Computed values

1. Ca₆MgIn₅ (Cmmm, No. 65): r²SCAN energy above hull 4 meV/atom, cohesive energy 2.70 eV/atom, states at Fermi level 0.46 per eV per atom, unenhanced Sommerfeld coefficient 13.1 mJ/(mol K²), density 4.07 g/cm³
2. In6SnBi2 (C2/m): r2SCAN+rVV10 energy above hull 50 meV/atom, cohesive energy 2.68 eV/atom, states at Fermi level 0.44 per eV per atom, unenhanced Sommerfeld coefficient 9.45 mJ/(mol K²), density 8.00 g/cm³, formation energy with spin-orbit coupling 0.030 eV/atom
3. Hf₅Zn (P4/mmm, No. 123): r²SCAN energy above hull 49 meV/atom, cohesive energy 5.60 eV/atom, states at Fermi level 1.12 per eV per atom, unenhanced Sommerfeld coefficient 15.90 mJ/(mol K²), density 12.62 g/cm³, formation energy with spin-orbit coupling -0.054 eV/atom
4. BaRhSn (C2/m, No. 12): r²SCAN energy above hull 0.0 meV/atom, cohesive energy 4.25 eV/atom, states at Fermi level 0.42 per eV per atom, unenhanced Sommerfeld coefficient 3.00 mJ/(mol K²), density 6.96 g/cm³, formation energy with spin-orbit coupling -0.673 eV/atom
5. Ga₂TeSe₄ (I4/m, No. 87): r2SCAN+rVV10 vibrational entropy (50 K) 37.8 J/(mol K), vibrational entropy (100 K) 102.2 J/(mol K), vibrational entropy (200 K) 200.2 J/(mol K), vibrational entropy (298 K) 264.6 J/(mol K), vibrational entropy (600 K) 383.6 J/(mol K), vibrational entropy (1000 K) 471.8 J/(mol K)
6. SrMg2O3 (Immm): PET-MAD, harmonic, on a structure that the potential relaxed and DFT didn't ratio of the lowest phonon gap's upper edge to its lower (1 if there is no gap) by a learned potential 1, zero-point energy by a learned potential 64.2 meV per atom, vibrational entropy at 298 K by a learned potential 111.0 J/(mol K)
7. Zr₂VSi₂ (P4/mbm, No. 127): r²SCAN energy above hull 57 meV/atom, cohesive energy 5.90 eV/atom, states at Fermi level 0.55 per eV per atom, unenhanced Sommerfeld coefficient 6.55 mJ/(mol K²), density 5.62 g/cm³
8. CaAg₂Au₄Ge (R3̄m, No. 166): r²SCAN energy above hull 140 meV/atom, cohesive energy 3.38 eV/atom, states at Fermi level 0.24 per eV per atom, unenhanced Sommerfeld coefficient 4.56 mJ/(mol K²), density 12.28 g/cm³, formation energy with spin-orbit coupling -0.202 eV/atom
9. Ca2TiNi3As4 (P-4m2): r²SCAN energy above hull 62 meV/atom, cohesive energy 4.24 eV/atom, states at Fermi level 0.39 per eV per atom, unenhanced Sommerfeld coefficient 9.2 mJ/(mol K²), density 5.87 g/cm³
10. K₂ZnO₂ (Ibam, No. 72): r²SCAN isochoric heat capacity (50 K) 31.0 J/(mol K), isochoric heat capacity (100 K) 65.5 J/(mol K), isochoric heat capacity (200 K) 98.5 J/(mol K), isochoric heat capacity (298 K) 111.0 J/(mol K), isochoric heat capacity (600 K) 121.0 J/(mol K), isochoric heat capacity (1000 K) 123.5 J/(mol K)
11. La₆Ga₂N (C2/m, No. 12): r²SCAN energy above hull 101 meV/atom, cohesive energy 4.38 eV/atom, states at Fermi level 0.59 per eV per atom, unenhanced Sommerfeld coefficient 12.60 mJ/(mol K²), density 6.37 g/cm³
12. SrMgAg4Zn2 (R-3m): r²SCAN energy above hull 97 meV/atom, cohesive energy 2.36 eV/atom, states at Fermi level 0.40 per eV per atom, unenhanced Sommerfeld coefficient 7.52 mJ/(mol K²), density 6.88 g/cm³
13. Sc₃Pd₄Cu (R3̄m, No. 166): r²SCAN energy above hull 52 meV/atom, cohesive energy 4.81 eV/atom, states at Fermi level 0.61 per eV per atom, unenhanced Sommerfeld coefficient 11.52 mJ/(mol K²), density 7.80 g/cm³
14. ZrCoNiSi₂ (I4̄m2, No. 119): PBEsol+DMFT electronic heat capacity coefficient γ 17.835 mJ/(mol K²)
15. Ca3Zn3Al (Cmcm): r²SCAN energy above hull 2 meV/atom, cohesive energy 2.34 eV/atom, states at Fermi level 0.52 per eV per atom, unenhanced Sommerfeld coefficient 8.47 mJ/(mol K²), density 3.43 g/cm³
16. BaMgCuSn₂ (I4̄m2, No. 119): r²SCAN energy above hull 68 meV/atom, cohesive energy 3.26 eV/atom, states at Fermi level 0.27 per eV per atom, unenhanced Sommerfeld coefficient 3.20 mJ/(mol K²), density 5.80 g/cm³, formation energy with spin-orbit coupling -0.431 eV/atom
17. MgAuGa (P6̄2m, No. 189): r2SCAN, harmonic ratio of the lowest phonon gap's upper edge to its lower (1 if there is no gap) by r2SCAN 1.17, zero-point energy by r2SCAN 25.8 meV per atom, vibrational entropy at 298 K by r2SCAN 117.3 J/(mol K)
18. ScTi₂ (Pmmn, No. 59): r²SCAN energy above hull 82 meV/atom, cohesive energy 4.38 eV/atom, states at Fermi level 0.69 per eV per atom, unenhanced Sommerfeld coefficient 4.86 mJ/(mol K²), density 3.97 g/cm³
19. La₈Rh₅Ir (I4̄, No. 82): r²SCAN energy above hull 5 meV/atom, cohesive energy 5.44 eV/atom, states at Fermi level 0.71 per eV per atom, unenhanced Sommerfeld coefficient 23.5 mJ/(mol K²), density 8.30 g/cm³, formation energy with spin-orbit coupling -0.733 eV/atom
20. NbTi3 (I4/mmm): PBEsol+DMFT electronic heat capacity coefficient γ 21.488 mJ/(mol K²); vs lab value: Ti0.75Nb0.25 (alloy): Sommerfeld coefficient = 8.45 mJ/(mol K²) (low-temperature specific heat)
21. MgTiPt₄Zn₂ (P4/mmm, No. 123): r²SCAN energy above hull 32 meV/atom, cohesive energy 4.82 eV/atom, states at Fermi level 0.34 per eV per atom, unenhanced Sommerfeld coefficient 6.40 mJ/(mol K²), density 13.76 g/cm³, formation energy with spin-orbit coupling -0.781 eV/atom
22. TiIr₅ (F4̄3m, No. 216): PBEsol+DMFT electronic heat capacity coefficient γ 21.072 mJ/(mol K²)
23. Sr₂Rh₉B₆ (P6/mmm, No. 191): r²SCAN energy above hull 0.0 meV/atom, cohesive energy 5.84 eV/atom, states at Fermi level 0.22 per eV per atom, unenhanced Sommerfeld coefficient 9.0 mJ/(mol K²), density 8.23 g/cm³
24. Ti₃VC₄ (I4/mmm, No. 139): r²SCAN energy above hull 21 meV/atom, cohesive energy 7.01 eV/atom, states at Fermi level 0.29 per eV per atom, unenhanced Sommerfeld coefficient 5.44 mJ/(mol K²), density 5.14 g/cm³
25. ScTi₃Sn₂N₂ (P3m1, No. 156): r²SCAN energy above hull 36 meV/atom, cohesive energy 5.49 eV/atom, states at Fermi level 0.58 per eV per atom, unenhanced Sommerfeld coefficient 10.88 mJ/(mol K²), density 6.28 g/cm³, formation energy with spin-orbit coupling -1.214 eV/atom
26. Hf₂Ru (I4/mmm, No. 139): PBEsol+DMFT electronic heat capacity coefficient γ 6.846 mJ/(mol K²)
27. AgZnNi₂F₈ (C2/m, No. 12): r2SCAN+U isochoric heat capacity (50 K) 48 J/(mol K), isochoric heat capacity (100 K) 128 J/(mol K), isochoric heat capacity (200 K) 222 J/(mol K), isochoric heat capacity (298 K) 258 J/(mol K), isochoric heat capacity (600 K) 288 J/(mol K), isochoric heat capacity (1000 K) 295 J/(mol K)
28. V₃Se₂ (I4/mmm, No. 139), in the unit cell of Nb₃Se₂: PBEsol+DMFT electronic heat capacity coefficient γ 20.910 mJ/(mol K²)
29. SnPtTe₄ (Imma, No. 74): r²SCAN lowest optical phonon at the zone centre (negative if imaginary) 38.75 cm⁻¹, mean linear thermal expansion coefficient at 300 K 6.180 10⁻⁶/K, mean Grüneisen parameter at 300 K 0.433, heat capacity at constant pressure at 300 K 147.00 J/(mol K), entropy at 298.15 K 261.42 J/(mol K)
30. TaRu₂In (Fm3̄m, No. 225): PBEsol+DMFT electronic heat capacity coefficient γ 0.812 mJ/(mol K²)
31. alpha-Co2P2O7 (P21/c): r2SCAN+U vibrational entropy (50 K) 10 J/(mol K), vibrational entropy (100 K) 42 J/(mol K), vibrational entropy (200 K) 116 J/(mol K), vibrational entropy (298 K) 179 J/(mol K), vibrational entropy (600 K) 327 J/(mol K), vibrational entropy (1000 K) 454 J/(mol K)
32. CaYIr4Ge4 (P4/mmm): r²SCAN energy above hull 9 meV/atom, cohesive energy 5.80 eV/atom, states at Fermi level 0.31 per eV per atom, unenhanced Sommerfeld coefficient 7.4 mJ/(mol K²), density 11.14 g/cm³, formation energy with spin-orbit coupling -0.760 eV/atom